First-principles data

Li₂BaGeO₄ [I4̄2m] was studied in rigid-ion Morse (force field), where its unit cell volume (16 atoms) equals 208.4 Å³ and its volume per atom equals 13.02 Å³. SrCu₅ [F4̄3m] was studied in PBEsol+D3(BJ), where its cell volume (Z = 4) equals 339.8 Å³. Within DFT (PBEsol), InGa₃PSb₃ [P1] (remark: doubtful: it relaxed to a cell whose proportions differ from the given one's by over 8%) is found to have a unit cell volume of 221.6 Å³, a number of formula units Z of 1 and a volume per atom of 27.70 Å³. Within DFT (PBEsol), CoPt₃Ni₄Si₈ [Pm] is found to have a cell volume (16 atoms) of 207.6 Å³. CoN [F-43m] was studied in r2SCAN meta-GGA, where its volume of the conventional unit cell (Z = 4) equals 76.88 Å³. ThHg₂ [P6/mmm] was studied in r2SCAN meta-GGA, where its unit cell volume (Z = 1) equals 75.24 Å³. Within r²SCAN+rVV10, K7AuH5 [Cmcm] is found to have a volume of the unit cell (Z = 4) of 1348 Å³. RuMo₃N₄ [P6̄m2] was studied in r2SCAN meta-GGA, where its conventional cell volume equals 80.62 Å³ and its number of formula units Z equals 1.